First-principles data

C14H8N2Se (P21, no. 4) | r2SCAN+D4 | magnetic moment: 0.00 μB/formula unit
CoMoB (Pnma, no. 62) | r2SCAN meta-GGA | magnetic moment: 0.00 μB/formula unit
Sr4CoNbO8 (Cmmm) | PBE+U | magnetic moment: 0.00 μB/formula unit
LiGaSnS4 (I-4) | r2SCAN+rVV10 | magnetic moment: 0.00 μB/formula unit
ZnCd2Cu3 (P63/mmc, no. 194) | r2SCAN meta-GGA | magnetic moment: 0.00 μB/formula unit
RuTlKF6 (F-43m, no. 216) | DFT (PBEsol) (remark: another spin order may be lower) | magnetic moment: 2.00 μB/formula unit
Pm2O3 (R-3c, no. 167) | r2SCAN meta-GGA (remark: 4f moments left out) | magnetic moment: 0.00 μB/formula unit
Fe2RuBa3S9 (P-3m1, no. 164) | HSE06 hybrid DFT (remark: another spin order may be lower) | magnetic moment: 13.82 μB/formula unit
Ru2TiO6 (P21/c, no. 14) | r2SCAN meta-GGA | magnetic moment: 0.00 μB/formula unit
Al5V (P6322, no. 182) | DFT (PBEsol) | magnetic moment: 0.33 μB/formula unit
FeB2O4 (P-1) | r2SCAN+U | magnetic moment: 0.00 μB/formula unit
Sn4Y18Rb3Se17 (Cm, no. 8) | r2SCAN meta-GGA | magnetic moment: 0.00 μB/formula unit
Ni2O5P (I41/amd, no. 141) | r2SCAN+U | magnetic moment: 3.00 μB/formula unit
K3Cr4S8 (R-3m) | DFT (PBE) | magnetic moment: 11.00 μB/formula unit
RuK2F6 (P-3m1, no. 164) | r2SCAN meta-GGA (remark: other calculations of this phase find no net moment) | magnetic moment: 2.00 μB/formula unit
TaVO2Se2 (Cmmm, no. 65) | BLYP | magnetic moment: 0.00 μB/formula unit
Pt3Ga5Ge (C2/c) | r2SCAN meta-GGA | magnetic moment: 0.00 μB/formula unit
AgCo (Pm-3m, no. 221) | r2SCAN meta-GGA (remark: another spin order may be lower) | magnetic moment: 1.96 μB/formula unit
Co2Pt2Ni (Imm2) | DFT (PBEsol) (remark: another spin order may be lower) | magnetic moment: 4.89 μB/formula unit
Ni2Ti4O (Fd-3m, no. 227) | BEEF-vdW (remark: in its own antiferromagnetic order) | magnetic moment: 0.00 μB/formula unit
TiBr3 (R-3) | r2SCAN meta-GGA (remark: other calculations of this phase find no net moment) | magnetic moment: 1.0 μB/formula unit
Rb2LaNb2O7 (Cmcm) | r2SCAN meta-GGA | magnetic moment: 0.00 μB/formula unit
InCdS2Cl (P3m1, no. 156) | rev-vdW-DF2 | magnetic moment: 0.00 μB/formula unit
BiPS4 (P4/nbm, no. 125) | HSE06+D3 | magnetic moment: 0.00 μB/formula unit